Calculations on MgZn$_4$Te$_5$ (I-4) with HSEsol yield a magnetic moment of 0.00 μB/formula unit.

Calculations on Hf$_2$ZnAl$_3$ (R-3m) with r2SCAN yield a magnetic moment of 0.00 μB/formula unit.

With PBE, we obtain for NiAs-type NbS a magnetic moment of 0.00 μB/formula unit.

Calculations on PaPtSi (P-6m2) with PBE yield a magnetic moment of 0.00 μB/formula unit.

Calculations on SrLu$_2$Al$_2$O$_7$ (Ima2) with r2SCAN yield a magnetic moment of 0.00 μB/formula unit.

Calculations on Ca3Mn2O7 (Cmc21) with LDA (remark: other calculations of this phase find no net moment) yield a magnetic moment of 6.0 μB/formula unit.

Calculations on Zn$_2$Mo$_3$O$_8$ (P6$_3$mc) with HSE06 yield a magnetic moment of 0.00 μB/formula unit.

Calculations on FeO (Fm-3m) with rev-vdW-DF2 (remark: in its own antiferromagnetic order) yield a magnetic moment of 0.00 μB/formula unit.

With HSE06, we obtain for Mg$_2$GeCoO$_4$ (R3m) (remark: another spin order may be lower) a magnetic moment of 3.00 μB/formula unit.

Calculations on Ba2CuMoSe6 (I4/m) with PBEsol (remark: another spin order may be lower) yield a magnetic moment of 1.28 μB/formula unit.

Calculations on AgCd$_2$AlTe$_4$ (I-42m) with HSE06+D3 yield a magnetic moment of 0.00 μB/formula unit.

Calculations on L12 CrPt$_3$ (Pm-3m) with revPBE yield a magnetic moment of 2.71 μB/formula unit.

With r2SCAN, we obtain for BiPO$_4$ (Pbcn) a magnetic moment of 0.00 μB/formula unit.

Calculations on Sc4Ni2InSi4 (C2/m) with r2SCAN yield a magnetic moment of 0.00 μB/formula unit.

With optB88-vdW, we obtain for B2 RuAl (Pm-3m) a magnetic moment of 0.00 μB/formula unit.

Calculations on MgFe2I8 (C2/m) with r²SCAN+U+rVV10 yield a magnetic moment of 0.00 μB/formula unit.

With PBE, we obtain for Ca$_8$Rh$_2$Co$_3$ (Pm-3m) a magnetic moment of 0.00 μB/formula unit.

Calculations on BaLaH2OF (P4/nmm) with r²SCAN+rVV10 yield a magnetic moment of 0.00 μB/formula unit.

Calculations on CsSc8Al2N3Te2 (P4/mmm) with r2SCAN yield a magnetic moment of 0.00 μB/formula unit.

With r2SCAN, we obtain for ScFe$_6$Ge$_6$ (P6/mmm) a magnetic moment of 0.00 μB/formula unit.

With LAK, we obtain for Nb$_2$CrN$_3$ (I4/mmm) (remark: another spin order may be lower) a magnetic moment of 2.91 μB/formula unit.

Calculations on VFeP (F-43m) with PBE yield a magnetic moment of 0.00 μB/formula unit.

With r²SCAN+rVV10, we obtain for CuGaP (P3) a magnetic moment of 0.00 μB/formula unit.

Calculations on La5FePb3 (P63/mcm) with PBE yield a magnetic moment of 0.03 μB/formula unit.